First-principles data

crystal & space group & method & result \\
\hline
MgGeSb2 & I-42d & PET-OMat-S (machine-learned potential) & cell volume 521.2 Å³; number of atoms in the cell 16 \\
Pd$_6$ScY$_3$Mg$_2$ & I4mm & r²SCAN & cell volume 456.9 Å³; number of formula units Z 2; volume per atom 19.04 Å³ \\
Tl$_3$ClBr$_2$ & P$\bar{3}$m1 & SCAN & unit cell volume (6 atoms) 211.3 Å³ \\
BiIn & P4/nmm & RPBE & volume of the conventional unit cell 131.2 Å³; number of atoms in the cell 4 \\
PtSrH$_2$ & R$\bar{3}$m & PET-MAD-S 1.6 (machine-learned potential) & conventional cell volume (hexagonal axes) 195.2 Å³; number of atoms in the cell 12 \\
Co$_5$Zr & F$\bar{4}$3m & r²SCAN & unit-cell volume (Z = 4) 303.4 Å³; volume per atom 12.64 Å³ \\
TaSiC2 & R3m & GGA-PBE & cell volume V (hexagonal axes) 150.3 Å³; number of atoms in the cell 12 \\
Al$_{12}$W & Im$\bar{3}$ & GGA-PBEsol & unit cell volume (Z = 2) 429.7 Å³ \\
TiHf$_2$N & Cmmm & r²SCAN & conventional cell volume (Z = 2) 131.1 Å³; volume per atom 16.38 Å³ \\
AgCuPd$_2$Ni$_2$ & P$\bar{1}$ & EAM (force field) & unit cell volume 82.12 Å³; number of atoms in the cell 6; volume per atom 13.69 Å³ \\
Ga$_4$Sr & I4/mmm & WC & cell volume (Z = 2) 208.4 Å³ \\
InAg & P4/mmm & PW91 & unit cell volume (Z = 1) 42.80 Å³; volume per atom 21.40 Å³ \\
GeZrF$_6$ & Cmme & SevenNet-0+D3(BJ) (machine-learned potential) & unit cell volume 434.1 Å³; number of atoms in the cell 32 \\
Li$_2$O & Pn$\bar{3}$m & r²SCAN & unit cell volume 71.52 Å³; number of atoms in the cell 6 \\
SnIn$_2$Br$_2$Cl$_2$ & C2/m & r2SCAN+rVV10 & cell volume 443.5 Å³; number of formula units Z 2 \\
Mg$_3$Sr$_4$ & I4/mmm & r²SCAN & unit cell volume (14 atoms) 562.2 Å³; volume per atom 40.16 Å³ \\